Calculated properties

CuTcO$_{4}$ (P-1) / DFT (r2SCAN) / ρ: 5.88 g/cc / energy above the convex hull of competing phases: 22 meV per atom / energy of cohesion: 4.85 eV per atom
InSn4Bi4Sb3 (P3m1) / r2SCAN+rVV10 / enthalpy of formation: 0.01 eV per atom
PrPmO$_{2}$(O$_{2}$) (Cm) / DFT (r2SCAN) / ΔE(VB1–VB2): 0.41 eV
CuAu-ordered Ga2SbAs (P-4m2), interstitial As, in the growth that favours it most / r2SCAN+rVV10 with HSE06 band edges / E$_{f}$(q = +1, E$_{F}$ = E$_{VBM}$): 2.95 eV / E$_{f}$(q = 0, E$_{F}$ = E$_{VBM}$): 2.92 eV / E$_{f}$(q = -1, E$_{F}$ = E$_{VBM}$): 3.25 eV
Sr$_{2}$Si$_{5}$N$_{8}$ (Pmn2$_{1}$) / DFT (r2SCAN) / average electron effective mass: 1.20 m0
SrBr$_{2}$ (P4/n) / DFT (r2SCAN) / ρ: 4.21 g/cc / energy above the convex hull of competing phases: -830 meV per atom / energy of cohesion: 3.90 eV per atom [lab value: density 4216 kg/m³, or 4.216 g/cm³ (297 K), cohesive energy 3.83 eV per atom (heats of formation)]
NbN (P-62m), partner: Zn(0001) / r2SCAN+rVV10 / adhesion energy per unit area on Zn(0001) calculated with r2SCAN+rVV10: 2.10 J m⁻² / r2SCAN+rVV10 wetting ratio with Zn(0001): 1.76
rhombohedral Sb$_{2}$Te$_{3}$, (01-18)-oriented surface, top layer Te, then Sb / r2SCAN+rVV10 / shift of the outer Te atoms toward the vacuum, relative to the slab midplane: -0.09 angstrom
wurtzite MgTe (P63mc), on the r2SCAN+rVV10 structure / PBE0 / computed E$_{g}$^dir: 4.02 eV [lab value: band gap 3.49 eV (β, wurtzite, direct)]
SrYAgSeS$_{2}$ (Cmcm) / DFT (r2SCAN) / V$_{zz}$(Ag): 4.79 ×10²¹ V/m² / EFG asymmetry (Ag): 0.37 / V$_{zz}$(Sr): 2.45 ×10²¹ V/m² / EFG asymmetry (Sr): 0.95 / unsigned quadrupole coupling constant (QCC) of Sr: 18.1 MHz / highest NQR transition frequency for Sr: 2.78 MHz
MnPd$_{7}$Ge$_{2}$ (I4/mmm) / DFT (r2SCAN) / Mn 3d partial density of states at the Fermi level per eV per Mn atom: 0.18 / Pd 4d partial density of states at the Fermi level per eV per Pd atom: 0.19 / Ge 4s partial density of states at the Fermi level per eV per Ge atom: 0.073 / Ge 4p partial density of states at the Fermi level per eV per Ge atom: 0.37
PuO(OH) (P21/m) / DFT (r2SCAN) / enthalpy of formation: -2.56 eV per atom
Na$_{3}$RhTi$_{2}$S$_{6}$ (C2/m) / r2SCAN shifted to the HSE06 gap / computed absorption onset energy minus bandgap: 0.03 eV / threshold energy for direct absorption of 10 per micrometer: 1.15 eV / ideal solar cell efficiency for a 0.5 μm thick absorber with direct absorption only: 29.4 %
Bi2O3 (P-421c), Pb on Bi's site, in the growth that favours it most / r2SCAN with HSE06 band edges / E$_{f}$(q = +1, E$_{F}$ = E$_{VBM}$): -0.07 eV / E$_{f}$(q = 0, E$_{F}$ = E$_{VBM}$): 1.17 eV / E$_{f}$(q = -1, E$_{F}$ = E$_{VBM}$): 2.14 eV
Mg$_{2}$P$_{2}$Se$_{6}$ (C2/m) / r2SCAN+rVV10 / ratio of bulk to shear moduli (K/G): 1.61 / speed of longitudinal sound waves: 3.55 km/s / v$_{t}$: 2.07 km/s / average acoustic velocity: 2.30 km/s / Debye temperature θ$_{D}$: 237 K / κ$_{ph}$,min: 0.51 W/m-K
ordered Hf$_{0.25}$Ti$_{0.75}$O$_{2}$ (P-1) / DFT (r2SCAN) / maximum polar-mode LO frequency ω$_{LO}$: 842 cm^-1
ZrNiH$_{3}$ (Cmcm) / DFT (r2SCAN) / elastic constant C$_{44}$: 65.7 GPa / elastic constant C$_{55}$: 86.6 GPa / elastic constant C$_{66}$: 79.8 GPa
Li$_{2}$CoPt$_{6}$Ga$_{3}$ (I4/mmm), double counting: fixed, bands: r2scan, kelvin: 600 / r2SCAN+DMFT at 600 K with a fixed double counting / minimum of the magnetic-ion character at the VBM and at the CBM (DMFT, 0 if gapless or if the gap is set by a wide band): 0.00 %
Cu$_{2}$HgRuSe$_{4}$ (P2/m) / r2SCAN+rVV10 / enthalpy of formation: -0.18 eV per atom
RhSn (P6/mmm) / DFT (r2SCAN) / Re(ε) at 633 nm: -1.4 / imaginary part of the dielectric function at 633 nm: 21
NaP (P2$_{1}$2$_{1}$2$_{1}$), $\mathrm{Va_{Na}}$ center, 4a site (0.16, 0.33, 0.78), most favorable growth conditions for the defect / r2SCAN with HSE06 band edges / E$_{f}$(q = 0, E$_{F}$ = E$_{VBM}$): 1.07 eV / E$_{f}$(q = -1, E$_{F}$ = E$_{VBM}$): 1.13 eV
Bi$_{2}$In$_{4}$S$_{9}$ (P-3c1), $\mathrm{Cr_{In}}$ center, Wyckoff position 4d (1/3, 2/3, 0.02), most favorable growth conditions for the defect / r2SCAN with HSE06 band edges (remark: further charges may be stable) / defect formation energy E^f for a mid-gap Fermi level: 0.27 eV
Y$_{4}$BiP$_{2}$ (Cmcm) / r2SCAN+rVV10 / hull distance: 14 meV per atom / energy of cohesion: 5.29 eV per atom / ρ: 5.67 g/cc / heat of formation with spin-orbit effects included: -1.419 eV per atom
RuCo3 (P4/mmm), on the lattice of FeCo3 / DFT-PBEsol / DOS near E$_{F}$ (about ±0.2 eV): 1.407 states/eV per atom / spin polarization near E$_{F}$: -44.27 % / largest single-site spin moment (m$_{max}$): 1.698 Bohr magnetons
SrPb$_{2}$O$_{2}$Cl$_{2}$ (C2/m), neutral $\mathrm{Va_{Sr}}$ center, 28-atom simulation cell, with respect to the elemental phases / MACE-MPA-0 (machine-learned potential) (remark: doubtful: it includes the strain energy of another functional's geometry) / energy of formation: 6.23 eV
KNaMoO$_{2}$F$_{4}$ (P4/nmm) / r2SCAN+SOC (remark: The holes are so heavy that they may hop rather than move in bands, which the calculation assumes) / intrinsic Seebeck coefficient along the a axis at 900 K: -773 uV/K / undoped thermopower at 900 K with ∇T along c: 1180 uV/K
SrNiC$_{2}$ (Amm2) / r2SCAN+SOC (remark: The undoped crystal's own electrons and holes change the coefficient by 10 μV/K or more up to 10¹⁹ per cm³ at 300 K, up to 10²⁰ at 600 K and up to 10²¹ at 900 K, and the second set's often at heavier doping and lower temperature too. Those values, of which some even have their sign reversed, hang on the gap, and on giving electrons and holes the same relaxation time. r2SCAN usually makes a gap too narrow. HSE06 gives these bands a gap of 0.51 eV) / intrinsic Seebeck coefficient along the a axis at room temperature: -288 uV/K / intrinsic Seebeck coefficient along the a axis at 600 K: -248 uV/K / intrinsic Seebeck coefficient along the a axis at 900 K: -237 uV/K / intrinsic Seebeck coefficient along the b axis at room temperature: -104 uV/K / intrinsic Seebeck coefficient along the b axis at 600 K: -121 uV/K / intrinsic Seebeck coefficient along the b axis at 900 K: -106 uV/K
Pb$_{3}$Ti$_{2}$O$_{7}$ (I4/mmm) / DFT (r2SCAN) / atomic volume: 13.3 Å³ per atom
NiCr2TiO6 (R3), at 300 K / r2SCAN+U / frequency ω at which the normalized cumulative κ$_{L}$ of 100 nm grains reaches 50%: 128 cm^-1 / frequency ω at which the normalized cumulative κ$_{L}$ of 100 nm grains reaches 90%: 258 cm^-1
Sr3NiP2 (Pnma) / hybrid DFT (HSE06) / computed E$_{g}$^dir: 0.56 eV / computed E$_{gap}$ with SO coupling: 0.56 eV / computed minimum direct band gap with spin-orbit coupling: 0.56 eV
Ti$_{3}$SnO$_{8}$ (Immm), $\mathrm{Va_{Ti}}$ center, 2a (0, 0, 0) / hybrid DFT (HSE06) (remark: By its imaginary polar vibration the perfect crystal would distort at 0 K, and these numbers are for the undistorted form) / (4−/−) charge transition level above the VBM: 1.18 eV / (4−/−) charge transition level below the CBM: 2.20 eV
pyrochlore La$_{2}$Hf$_{2}$O$_{7}$ / DFT (r2SCAN) / static ε$_{r}$: 26.9 [lab value: La2Hf2O7 (pyrochlore, Fd-3m): static permittivity 22 (298 K, approximate, 25 nm epitaxial film on Si(001), high frequency, C-V accumulation capacitance)]